At the r²SCAN+rVV10 level, Ba4Pt in Cmce shows a states at the Fermi level of 0.55 per eV per atom.